Simulation summary

Task: estimate the PBEsol result for Rh$_{3}$Sc$_{2}$Ca (space group P4/mmm) (same cell size and shape as CaSc$_{2}$Pt$_{3}$) (remark: without LO-TO splitting).
Answer: ω$_{max}$(Γ) 275 cm⁻¹

Task: estimate the HSE06+D3 result for hexagonal GaTe (space group P6$_{3}$/mmc).
Answer: lowest Γ-point phonon frequency excluding acoustic modes (imaginary reported as negative) 12.36 cm⁻¹

Task: estimate the PBE+D3 result for cubic VN.
Answer: net spin moment 0.00 μ_B/atom

Task: estimate the r2SCAN+rVV10 with HSE06 band edges result for P on S's site in KNdS2 (space group R-3m) (in the growth that favours it most) (remark: further charges may be stable).
Answer: midgap formation energy 1.39 eV

Task: estimate the PBE0 result for C$_{3}$H$_{8}$ClNO$_{4}$ (space group P2$_{1}$/c).
Answer: calculated bandgap 9.04 eV

Task: estimate the r2SCAN result for AlAuLi (space group P6$_{3}$/mmc).
Answer: atomic volume 15.7 Å^3/atom

Task: estimate the r2SCAN+rVV10 result for TmGdH$_{2}$Cl$_{4}$ (space group P-6m2).
Answer: shortest Gd–H distance 2.14 angstrom, shortest Tm–H distance 2.14 angstrom, shortest Tm–Cl distance 2.74 angstrom and shortest Gd–Cl distance 2.79 angstrom

Q: What does r2SCAN give for Sn$_{2}$RuY$_{6}$ (space group P-62m)?
A: The magnetic moment on the ruthenium atom is -0.17 Bohr magnetons and the magnetic moment on the tin atom is -0.05 Bohr magnetons.